Computed values

| Compound | Space group | Method | Result |
|---|---|---|---|
| SnBrF | P4/nmm | rev-vdW-DF2 | conventional cell volume 129.7 Å³; number of atoms in the cell 6 |
| MnIr3 | Pm-3m, No. 221 | r2SCAN | conventional cell volume (4 atoms) 55.72 Å³ |
| Hf2ZrScAl6 | C2 | PET-OMat-S (machine-learned potential) | conventional cell volume (Z = 4) 745.3 Å³ |
| Mg2GeSiO6 | R3, No. 146 | rigid-ion Morse (force field) | conventional cell volume (hexagonal axes) 287.4 Å³; number of formula units Z 3 |
| Ba2SmUO6 | I4/m, No. 87 | r²SCAN+U | conventional cell volume (Z = 2) 339.8 Å³ |
| Ac8Ru4O19 | P-4, No. 81 | r2SCAN | conventional cell volume 507.2 Å³; number of atoms in the cell 31 |
| Cs5RbI6 | P2/m | WC | conventional cell volume 534.4 Å³; number of formula units Z 1 |
| Ni2SiGe | Pmc21 | PBE | conventional cell volume 103.8 Å³; number of formula units Z 2 |
| Sc5YO9 | P31m, No. 157 | r2SCAN | conventional cell volume 171.3 Å³; number of atoms in the cell 15; volume per atom 11.42 Å³ |
| NbSiSb | I4/mmm, No. 139 | r2SCAN | conventional cell volume 220.9 Å³; number of atoms in the cell 12; volume per atom 18.41 Å³ |
| Ba4Sb3As | P1, No. 1 | PET-OMat-S (machine-learned potential) | conventional cell volume 315.9 Å³; number of formula units Z 1 |
| NpI4Cl | I4/m, No. 87 | r²SCAN+rVV10 | conventional cell volume (Z = 2) 490.4 Å³ |
| Hf2Zr3Ir3H | P6_3/mcm, No. 193 | r2SCAN | conventional cell volume 312.1 Å³; number of formula units Z 2; volume per atom 17.34 Å³ |
| Ac3HfAs5 | P6_3/mcm, No. 193 | PBEsol | conventional cell volume (Z = 2) 449.6 Å³ |
| Sc2HfNbGe2 | P-4m2 | PBEsol | conventional cell volume (Z = 1) 115.1 Å³ |
| ordered AlAs0.25P0.75 | P-43m, No. 215 | MACE-MPA-0 (machine-learned potential) | conventional cell volume 170.3 Å³; number of atoms in the cell 8; volume per atom 21.29 Å³ |
| Cu2Ge4Sb5As | Cm, No. 8 | HSE06 | conventional cell volume 641.8 Å³; number of formula units Z 2 |
| ZrTaO3F3 | Pnma | r²SCAN+rVV10 | conventional cell volume 511.4 Å³; number of atoms in the cell 32; volume per atom 15.98 Å³ |
| h-magnesia | - | r2SCAN | conventional cell volume (4 atoms) 43.76 Å³; volume per atom 10.94 Å³ |
| Ba3InN3 | P6_3/m, No. 176 | PBEsol | conventional cell volume (Z = 2) 325.4 Å³ |
| cubic perovskite CaMoO3 | Pm-3m | PBEsol | conventional cell volume (5 atoms) 59.81 Å³ |
| InNbP2O8 | C2/m, No. 12 | HSE06 | conventional cell volume 393.3 Å³; number of formula units Z 2; volume per atom 16.39 Å³ |
| Mg2CuAgBi2 | Pm | r2SCAN | conventional cell volume (24 atoms) 555.1 Å³; volume per atom 23.13 Å³ |
| Zr4BiSbAs2 | P-6m2, No. 187 | r2SCAN | conventional cell volume (Z = 1) 182.2 Å³; volume per atom 22.77 Å³ |